Calculations on a dilute Si impurity in CrB-type VB with DFT-r2SCAN (remark: it replaces B) yield a heat of solution ΔH_sol at the solubility limit of 1.60 eV and a volume change of the host lattice of 8.2 Å³ per solute atom.

Calculations on In substituting for Ge in L12 Ni3Ge [Pm-3m] (1 in 8) with BEEF-vdW yield a DOS near EF (about ±0.4 eV) of 0.875 states/eV per atom.

With PBEsol + SOC, we obtain for trigonal Zn₂PtSc₃ [#164] a phonon energy at 50% accumulation of the 77 K electrical resistivity of 7.2 meV.

Calculations on a rock-salt lithium iodide (110)/monoclinic dicopper tin trisulfide (010) junction with r2SCAN+rVV10 with HSE06 band edges yield an Ev(LiI) - Ev(Cu₂SnS₃) of -1.17 eV and an Ec(LiI) - Ec(Cu₂SnS₃) of 3.19 eV.

Calculations on MgScO(BO3) [Pmc21] with DFT-r2SCAN yield a maximum thickness-shear-mode (TSM) coupling coefficient k² of 0.9 %, a maximum clamped-film piezoelectric constant e31,f of 0.42 C m⁻² and a maximum energy harvesting figure of merit of 1.8 GPa.

With DFT-r2SCAN, we obtain for orthorhombic Y₃As₂S [#71] a centroid of the occupied S 3p PDOS (EF = 0) of -5.09 eV.

Calculations on monoclinic YKGeS₄ [#4] with r2SCAN+rVV10 yield an energy separation between the two highest valence bands of 0.06 eV.

Calculations on orthorhombic RhZnCuO₄ [#74] with DFT-r2SCAN (remark: without LO-TO splitting) yield a highest Γ-point phonon frequency of 637 cm-1.

Calculations on melt-quenched amorphous 57In₂O₃–33Ga₂O₃–10Al₂O₃ (mol%) with r2SCAN+rVV10 (remark: a learned potential made the glass; this method failed its lab check; its conductivities tend to be low) yield an Allen–Feldman κ at 600 K of 0.890 W/(m K).

With MACE-MPA-0 (machine-learned potential), we obtain for trigonal Al₈LaSc₃ [#156] a lowest optical phonon frequency at Γ (imaginary shown as negative) of 112.0 cm-1.

With DFT-r2SCAN, we obtain for monoclinic Pd₇Se₂ [#14] a Pd 4d electron count per atom (filled states) of 9.3, a centroid of the occupied Pd 4d PDOS (EF = 0) of -2.62 eV, a Se 4p electron count per atom (filled states) of 4.1 and a centroid of the occupied Se 4p PDOS (EF = 0) of -5.79 eV.

With DFT-r2SCAN, we obtain for a thin film exposing the (110) face of Al₃Zr₂ (~9 Å slab cut parallel to the {210} planes of the cubic parent structure) a work function φ of 3.64 eV.